First-principles data

compound; theory; remark; minimum thermal conductivity at 300 K (Cahill-Pohl model) [W m-1 K-1]; high-temperature minimum thermal conductivity (Cahill model) [W m-1 K-1]; longitudinal sound velocity [km/s]; shear wave velocity [km/s]
non-crystalline Al2O3–SiO2–ZrO2 (44.9 mol% Al2O3, 40.6 mol% SiO2, 14.5 mol% ZrO2); r²SCAN+rVV10; a learned potential made the glass; 1.2; 1.5; 6.73; 3.75
amorphous In57Ge22Sn13Si8 oxide; r²SCAN+rVV10; a learned potential made the glass; 0.90; 1.0; 4.98; 2.52
non-crystalline Ge25Se70S5 (at.%); r²SCAN+rVV10; "a learned potential made the glass; its conductivities tend to be high"; 0.23; 0.23; 2.00; 1.08
non-crystalline HfO2–La2O3 (93.6 mol% HfO2, 6.4 mol% La2O3); r²SCAN+rVV10; a learned potential made the glass; 0.88; 0.97; 4.70; 2.41